Calculated properties

monolayer PtTeS stacked on monolayer HfNBr
functional: r²SCAN+rVV10
binding energy: 14.2 meV/Å²
spacing: 3.41 Å
interface dipole: 0.160 eV

monolayer MgAl2Se4 stacked on monolayer WS2
functional: r²SCAN+rVV10
binding energy: 14.36 meV/Å²
spacing: 3.602 Å
interface dipole: -0.074 eV

monolayer MoSeTe stacked on monolayer WSe2
functional: r²SCAN+rVV10
binding energy: 17.4 meV/Å²
spacing: 3.76 Å
interface dipole: -0.0487 eV

SnS on ZrNBr
functional: r²SCAN+rVV10
binding energy: 14.6 meV/Å²
spacing: 3.50 Å
interface dipole: 0.0944 eV

monolayer WTeSe stacked on monolayer BiTeCl
functional: r²SCAN+rVV10
remark: unreliable, as it has next to no gap
binding energy: 12.33 meV/Å²
spacing: 3.377 Å
interface dipole: -0.043 eV

monolayer MoTeS stacked on monolayer MoTe2
functional: r²SCAN+rVV10
binding energy: 17.94 meV/Å²
spacing: 3.569 Å
interface dipole: 0.211 eV